Simulation summary

Cu2Ga2Te3Se (space group C2) by AMSET without the carriers' screening of phonons (r2SCAN's bands fitted to HSE06's, with spin-orbit coupling) -> mobility with 10¹⁹ holes per cm³ at 600 K by AMSET 59 cm²/(V s)
monoclinic ruthenium osmium phosphide RuOsP4 (space group P2/m, no. 10) by HSE -> theoretical least direct gap 1.81 eV, theoretical band gap with spin-orbit coupling 1.19 eV, theoretical least direct gap with spin-orbit coupling 1.77 eV
tetragonal beryllium magnesium selenide BeMgSe2 (space group I-42d, no. 122) by DD-RSH-CAM -> theoretical band gap 4.3 eV
monoclinic ordered CdSnSb0.5As1.5 (space group C2, no. 5) by r2SCAN+rVV10 -> formation energy -0.1 eV per atom
orthorhombic hafnium tantalum titanium nitride Hf2TaTiN2 (space group Amm2, no. 38) by r2SCAN+D3(BJ) -> density of states within about 0.2 eV of the Fermi level 0.383 states/eV per atom
tetragonal Zr-In-Al compound ZrIn2Al (space group I-4m2, no. 119) by r²SCAN -> electrons per atom (filled shells, Zr 4d) 3.3, band centre from the Fermi level (filled shells, Zr 4d) -1.67 eV, electrons per atom (filled shells, In 5s) 1.1, band centre from the Fermi level (filled shells, In 5s) -5.55 eV, electrons per atom (filled shells, In 5p) 2.0, band centre from the Fermi level (filled shells, In 5p) -3.24 eV
tetragonal cobalt aluminum silicide Co3Al2Si (space group P4/mmm, no. 123) by r²SCAN -> density 6.50 g/cm³, energy above competing phases 10 meV/atom, cohesive energy 4.86 eV/atom, states at Fermi level 0.34 per eV per atom
MgAu5Zn (space group P4/mmm) by r²SCAN -> plasma frequency 7.54 eV, rms Fermi velocity 11.7 ×10⁵ m/s, resistivity times mean free path 10.5 ×10⁻¹⁶ Ω m², lowest plasma frequency 6.93 eV, highest plasma frequency 7.83 eV, resistivity times mean free path along best axis 10.0 ×10⁻¹⁶ Ω m²
orthorhombic ZrTi2GeO8 (space group Cmm2, no. 35), (010) surface, 9.9 Å thin film by HSE -> surface energy 0.9 J/m²
NbTe4(110)/Nb2O5(001) interface by r2SCAN+rVV10 -> shortest distance across 2.95 Å, interface dipole -1.18 eV
monoclinic gold aluminum telluride Au2AlTe3 (space group Cc, no. 9) by r2SCAN+rVV10 -> elastic constant (C46) -4.5 GPa
Ru4Al13 (space group C2/m) by r²SCAN -> states at the Fermi level 0.26 per eV per atom